DFT results

| crystal | space group | case | functional | remark | result |
|---|---|---|---|---|---|
| ScAl<sub>3</sub> in contact with AlN(10-10) | - | - | DFT (r2SCAN) | - | specific interfacial energy 2.09 J m-2 |
| Zr5Ti7O24 | Pc | Zr vacancy, site 2a at 0.78 0.25 0.72, in the growth that favours it most | r²SCAN with HSE06 band edges | - | defect formation enthalpy with the Fermi energy at midgap 3.25 eV |
| Sc<sub>5</sub>Co<sub>2</sub>Cu | I4/mcm, #140 | - | DFT (r2SCAN) | - | maximum ρλ over the transport axes 23.8 ×10⁻¹⁶ Ω m²; degree of spin polarization of the current 19 % |
| Rb<sub>10</sub>O<sub>3</sub>Br<sub>4</sub> | I4/mmm, #139 | - | r²SCAN+rVV10 | - | average volume per atom 33 Å3/atom |
| orthorhombic ZnSiN2 | Pna21 | - | r²SCAN+rVV10 | - | K<sub>0</sub> 218 GPa |
| amorphous Al2O3 | - | interstitial C, mean over sites | hybrid DFT (HSE06) | this method failed its lab check; a learned potential made the glass | transition level ε(+3/+2) measured from the VBM 0.48 eV; transition level ε(+3/+2) measured down from the CBM 4.99 eV; transition level ε(+2/+1) measured from the VBM 3.60 eV; transition level ε(+2/+1) measured down from the CBM 1.86 eV; transition level ε(+1/0) measured from the VBM 3.06 eV; transition level ε(+1/0) measured down from the CBM 2.40 eV |
| Sc<sub>2</sub>HfS<sub>5</sub> | Cmcm, #63 | free carriers (electrons) | HSE06+SOC | - | Seebeck coefficient at 600 K and a carrier concentration of 1e+18 cm⁻³ -646 μV K⁻¹; Seebeck coefficient at 600 K and a carrier concentration of 1e+19 cm⁻³ -448 μV K⁻¹; Seebeck coefficient at 600 K and a carrier concentration of 1e+20 cm⁻³ -262 μV K⁻¹; Seebeck coefficient at 600 K and a carrier concentration of 1e+21 cm⁻³ -133 μV K⁻¹ |
| Ti<sub>2</sub>VAl<sub>3</sub> | Cmmm, #65 | - | DFT (r2SCAN) | - | theoretical bandgap energy 0.0 eV |
| HfCuGe<sub>2</sub> | P4/nmm, #129 | - | DFT (r2SCAN) | - | total magnetic moment per atom 0.0 Bohr magnetons per atom |
| Li<sub>4</sub>Yb<sub>3</sub>Si<sub>2</sub>N<sub>6</sub> | C2/m, #12 | - | DFT (r2SCAN) | - | average volume per atom 11 Å3/atom |
| Ti<sub>4</sub>SbPN<sub>2</sub> | P-6m2, #187 | - | DFT (r2SCAN) | - | shear modulus of elasticity 70.3 GPa; modulus of elasticity 186 GPa; Poisson's ratio 0.32; mass density 5.81 g/cm3; bulk modulus (K) 177 GPa; universal anisotropy 1.5 |
| ScNi<sub>4</sub>Sn | F-43m, #216 | - | DFT (r2SCAN) | - | superconducting gap Δ 0.028 meV; London penetration length 78 nm; coherence length 1500 nm; γ (with electron-phonon mass enhancement) 12 mJ/(K² mol of formula units); spin-summed density of states at the Fermi energy 0.60 per eV per atom; ħω_p 3.0 eV |